Simulation summary

AlAs3Ga3P in Pmm2 was studied in PBEsol, where its min. optical phonon freq. at Γ (imag. as negative) equals 66.86 1/cm.

Within HSE06, titanium nickel silicide (TiNi2Si) in Fm-3m is found to have a min. optical phonon freq. at Γ (imag. as negative) of 123.5 1/cm.

S3Sn4Te in C2/m was studied in PBEsol, where its min. optical phonon freq. at Γ (imag. as negative) equals -39.12 1/cm.

Within PET-MAD-S 1.6 (machine-learned potential), Pd3Cu intermetallic in P63/mmc is found to have a min. optical phonon freq. at Γ (imag. as negative) of 36.29 1/cm.